Calculated properties

Within r2SCAN, barium yttrium ruthenate [Fm3̄m, #225] is found to have a cell volume of 582.8 Å³ and a number of formula units Z of 4.
CrRuSbO₇ [P2/c, #13] was studied in r²SCAN+U+rVV10, where its volume of the conventional unit cell equals 418.8 Å³ and its number of formula units Z equals 4.
Within PBEsol, BAl₃As₂P₂ [Pm, #6] is found to have a unit cell volume of 152.6 Å³ and a number of formula units Z of 1.
Within r2SCAN, HgW₂Se₂S₂ [P3̄m1, #164] is found to have a volume of the unit cell (7 atoms) of 150.2 Å³.
TiWO₅ [C2/c, #15] was studied in PBEsol, where its volume of the conventional unit cell equals 412.5 Å³ and its number of atoms in the cell equals 28.
Within rev-vdW-DF2, stannic oxide [P3̄m1, #164] is found to have a unit cell volume of 40.84 Å³ and a number of atoms in the cell of 3.
La₃NiO₄ [P3̄m1, #164] was studied in r2SCAN, where its conventional cell volume equals 1060 Å³ and its number of formula units Z equals 8.
Within r2SCAN, LaIr₆Si₄ [P6̄m2, #187] is found to have a unit cell volume (11 atoms) of 165.1 Å³.
AgFeO(SeO₃) [P2₁/c, #14] was studied in r²SCAN+U+rVV10, where its volume of the conventional unit cell (28 atoms) equals 345.5 Å³ and its volume per atom equals 12.34 Å³.
LaPdGa₂Ge [Imm2, #44] was studied in r2SCAN, where its conventional cell volume equals 195.7 Å³, its number of atoms in the cell equals 10 and its volume per atom equals 19.57 Å³.
Within N12, V₅Mo [P2/m, #10] is found to have a conventional cell volume of 80.34 Å³ and a number of atoms in the cell of 6.
Within PBE, Fe4Ni [C2/m] is found to have a unit cell volume (10 atoms) of 115.9 Å³ and a volume per atom of 11.59 Å³.
Within rigid-ion Morse (force field), quartz-type germanium oxide is found to have a unit cell volume (9 atoms) of 149.6 Å³ and a volume per atom of 16.62 Å³.
Pd₂S [I4̄2d, #122] was studied in r²SCAN+rVV10, where its unit cell volume equals 393.4 Å³ and its number of atoms in the cell equals 24.
Within PET-MAD-S 1.6 (machine-learned potential), tungsten trisulphide [P4/nmm, #129] (remark: doubtful: it relaxed to a cell whose proportions differ from the given one's by over 8%) is found to have a conventional cell volume of 226.2 Å³, a number of atoms in the cell of 8 and a volume per atom of 28.28 Å³.
Nb₂Mn₃Si [P6₃/mmc, #194] was studied in PET-OMat-S (machine-learned potential), where its cell volume (Z = 2) equals 160.7 Å³.